At the r2SCAN meta-GGA level, V$_{2}$SiO$_{4}$ [Pnma] shows a volume of the unit cell (Z = 4) of 305.5 Å³ and a volume per atom of 10.91 Å³.

According to RPBE, Eu$_{2}$W$_{3}$O$_{12}$ (europium(III) tungstate) [C2/c] has a conventional cell volume of 1053 Å³ and a number of formula units Z of 4.

At the r2SCAN meta-GGA level, GeAs$_{2}$ (germanium diarsenide) [C2/m] shows a cell volume V (Z = 2) of 117.2 Å³ and a volume per atom of 19.53 Å³.

According to DFT (PBE), Mg2TiGeO6 [R3] has a cell volume V (hexagonal axes) of 309.4 Å³ and a number of atoms in the cell of 30.

At the HSE06 hybrid DFT level, WSiGe [P3212] shows a unit cell volume of 126.8 Å³ and a number of atoms in the cell of 9.

At the DFT (PBEsol) level, Au3Ag5Sn8 [Pm] shows a unit-cell volume of 359.4 Å³ and a number of atoms in the cell of 16.

At the PET-MAD-S 1.6 (machine-learned potential) level, Pt$_{2}$GeSi [P2$_{1}$/m] shows a volume of the unit cell (8 atoms) of 126.6 Å³.

According to r2SCAN meta-GGA, Mn$_{3}$CuO$_{4}$ [Fmmm] has a cell volume V of 361.3 Å³, a number of formula units Z of 4 and a volume per atom of 11.29 Å³.

According to OFR2, olivine-type Mg$_{2}$GeSe$_{4}$ has a volume of the unit cell (28 atoms) of 653.5 Å³ and a volume per atom of 23.34 Å³.

At the HSE06 hybrid DFT level, TiNb2Ge [Cmcm] shows a volume of the conventional unit cell of 264.5 Å³ and a number of formula units Z of 4.

At the DFT (PBEsol) level, W$_{2}$Si [I4/mcm] shows a volume of the unit cell of 171.7 Å³, a number of formula units Z of 4 and a volume per atom of 14.31 Å³.

At the r2SCAN meta-GGA level, MgTiZn [P4/nmm] shows a unit cell volume (Z = 2) of 106.3 Å³.

According to r2SCAN+U, Li$_{2}$ZnV$_{3}$O$_{8}$ [R3] has a unit cell volume (hexagonal axes) of 422.9 Å³, a number of atoms in the cell of 42 and a volume per atom of 10.07 Å³.

According to r2SCAN+rVV10, K$_{2}$AgAu$_{2}$ [Imm2] has a unit-cell volume of 267.1 Å³ and a number of atoms in the cell of 10.

At the HSE06 hybrid DFT level, Ba6Ca2ZnSe3O18 [P-3m1] shows a unit cell volume (Z = 1) of 400.2 Å³.

According to PET-OMat-S (machine-learned potential), Al$_{3}$Co$_{2}$ [P$\bar{3}$m1] has a unit cell volume of 68.32 Å³ and a number of formula units Z of 1.